Simulation summary

We ran rVV10 on Ge2 Y3 (space group #166) and found that its cell volume (hexagonal axes) is 436.9 Å³ and its number of formula units Z is 3.
We ran PBEsol on Sc3Ni15Rh5P6 (space group R3m) and found that its unit cell volume (hexagonal axes, 87 atoms) is 1058 Å³.
When Cd1 Te2 Zn1 (space group #26) is calculated with r2SCAN+D4, the unit-cell volume is 251.1 Å³, the number of formula units Z is 2 and the volume per atom is 31.38 Å³.
When Hg4 Se2 Te3 Zn1 (space group #119) is calculated with PBEsol, the volume of the conventional unit cell is 619.5 Å³ and the number of formula units Z is 2.
When Ag3 Cu1 S2 (space group #141) is calculated with PBE, the conventional cell volume is 924.0 Å³ and the number of formula units Z is 8.
We ran PET-OMat-S (machine-learned potential) on Ca1 Ge2 Mg2 (space group #139) and found that its volume of the unit cell (Z = 2) is 226.3 Å³ and its volume per atom is 22.63 Å³.
When La1 Li1 Na1 Sc1 Te4 (space group #10) is calculated with r2SCAN, the volume of the unit cell is 243.2 Å³ and the number of atoms in the cell is 8.
We ran PBEsol on Bi1 Cu1 (space group #166) and found that its unit cell volume (hexagonal axes) is 126.4 Å³ and its number of formula units Z is 3.
We ran EAM (force field) on Co1 Ta5 (space group #12) and found that its cell volume V (12 atoms) is 201.9 Å³ and its volume per atom is 16.83 Å³.
We ran rVV10 on Pt2 S1 Se2 Sn1 Te3 (space group #8) (remark: doubtful: it relaxed to a cell whose proportions differ from the given one's by over 8%) and found that its unit cell volume is 459.1 Å³, its number of formula units Z is 2 and its volume per atom is 25.51 Å³.
We ran PBEsol on Al1 B1 Ga2 N4 (space group #156) and found that its volume of the unit cell (Z = 1) is 78.43 Å³ and its volume per atom is 9.804 Å³.
We ran r2SCAN on Au2 Ga2 Zn1 (space group #164) and found that its cell volume (Z = 1) is 89.15 Å³.
When rock salt zirconium(III) nitride is calculated with SCAN, the unit cell volume (Z = 4) is 96.38 Å³ and the volume per atom is 12.05 Å³.
We ran AM05 on SrMg4Sc (space group F-43m) and found that its conventional cell volume is 636.5 Å³ and its number of atoms in the cell is 24.
When Mo2 S5 Se3 Ta2 (space group #6) is calculated with PBE+D3(BJ), the cell volume is 227.8 Å³, the number of atoms in the cell is 12 and the volume per atom is 18.98 Å³.
When V4Co2Ni3Si3 (space group Amm2) is calculated with r2SCAN, the unit-cell volume (Z = 2) is 279.4 Å³.
When YCuGe (space group P63/mmc) is calculated with r2SCAN, the unit cell volume (6 atoms) is 114.8 Å³ and the volume per atom is 19.13 Å³.
We ran r2SCAN on Br5 F1 K2 V2 (space group #31) and found that its unit cell volume is 560.8 Å³ and its number of atoms in the cell is 20.
We ran PET-OMat-S (machine-learned potential) on ordered Cd$_{0.5}$Zn$_{0.5}$O (space group #160) and found that its cell volume V (hexagonal axes, 12 atoms) is 175.2 Å³.
We ran r2SCAN on In1 Ti3 Zn2 (space group #65) and found that its unit-cell volume is 200.1 Å³ and its number of atoms in the cell is 12.
We ran r2SCAN on HfZr3Sb2P2 (space group P3m1) and found that its volume of the unit cell is 168.9 Å³ and its number of atoms in the cell is 8.
We ran r2SCAN on Al4 La3 Lu1 O12 (space group #229) and found that its volume of the unit cell (Z = 2) is 423.5 Å³.
We ran r2SCAN on NaBaZrBiO6 (space group I-4m2) and found that its conventional cell volume is 289.2 Å³, its number of formula units Z is 2 and its volume per atom is 14.46 Å³.
We ran PBEsol on ordered In$_{0.75}$Ga$_{0.25}$N (space group #9) (remark: doubtful: it relaxed to a cell whose proportions differ from the given one's by over 8%) and found that its cell volume (32 atoms) is 459.9 Å³ and its volume per atom is 14.37 Å³.
We ran r2SCAN on O8 Pb1 Ra1 S2 (space group #26) and found that its volume of the unit cell is 344.2 Å³ and its number of formula units Z is 2.
When Co3Ni2Si5 (space group C2/m) is calculated with PBEsol, the volume of the unit cell (20 atoms) is 211.8 Å³.
When Hf3 Pt1 Sb2 Zr3 (space group #189) is calculated with MS-B86bl, the unit cell volume is 192.5 Å³ and the number of atoms in the cell is 9.
When Au4 Ga3 Sb3 (space group #156) is calculated with AM05, the unit cell volume (10 atoms) is 218.6 Å³.
When Cd1 Pb3 S4 (space group #123) is calculated with MS-B86bl, the unit-cell volume (8 atoms) is 204.7 Å³ and the volume per atom is 25.59 Å³.
When Si3 Te4 (space group #12) is calculated with PBEsol, the unit cell volume is 352.4 Å³ and the number of atoms in the cell is 14.
When n = 3 Ruddlesden–Popper Sr$_4$Ti$_3$O$_{10}$ is calculated with r2SCAN, the volume of the conventional unit cell is 431.3 Å³, the number of formula units Z is 2 and the volume per atom is 12.68 Å³.
We ran CHGNet 0.3.0 (machine-learned potential) on Al2 Ga1 N3 (space group #36) and found that its unit cell volume (24 atoms) is 263.2 Å³.